Computed values

1. rhombohedral calcium lanthanum rhodium oxide (CaLa₂RhO₆) (R3̄): PET-OMat-S (machine-learned potential) cell volume (hexagonal axes) 420.0 Å³, number of atoms in the cell 30
2. tetragonal intermetallic Y₅Pd₂Au (P4/ncc): r2SCAN unit cell volume 803.8 Å³, number of atoms in the cell 32
3. tetragonal barium manganese nitride (BaMn₂N₂) (I4/mmm): r2SCAN unit cell volume (10 atoms) 145.5 Å³, volume per atom 14.55 Å³
4. orthorhombic ordered SnS₁.₅Se₀.₅ (Imm2): r2SCAN unit-cell volume 589.2 Å³, number of atoms in the cell 24
5. monoclinic yttrium aluminum indium oxide (Y₆Al₅InO₁₈) (Cm): MACE-MPA-0 (machine-learned potential) volume of the unit cell 743.8 Å³, number of formula units Z 2
6. monoclinic Ge₃ZnO₄ (Pm): rVV10 unit cell volume (8 atoms) 128.8 Å³, volume per atom 16.10 Å³
7. orthorhombic barium tin zirconium oxide (BaSnZr₂O₆) (Pmm2): PET-MAD-S 1.6 (machine-learned potential) unit-cell volume 147.6 Å³, number of formula units Z 1
8. tetragonal intermetallic AuInAg₂ (P4/mmm): r2SCAN conventional cell volume (4 atoms) 74.87 Å³, volume per atom 18.72 Å³